| crystal | symmetry | method | result |
|---|---|---|---|
| Ag2Ni3Sn2 | Cm | DFT-r2SCAN | unit cell volume (Z = 2) 232.5 Å³ |
| FeNiRhPd | Pmmm | DFT-r2SCAN | unit cell volume 52.20 Å³; number of atoms in the cell 4 |
| bismuth scandium ruthenium sulfide Bi15Sc16RuS48 | No. 146 | DFT-r2SCAN | unit cell volume (hexagonal axes) 5702 Å³; number of atoms in the cell 240; volume per atom 23.76 Å³ |
| intermetallic Pd4Al3 | No. 71 | DFT-PBEsol | unit cell volume 202.0 Å³; number of formula units Z 2; volume per atom 14.43 Å³ |